Computed values

r²SCAN predicts that NaCl-type lutetium monobismuthide has a density of states within about 0.4 eV of the Fermi energy of 0.124 states/eV per atom.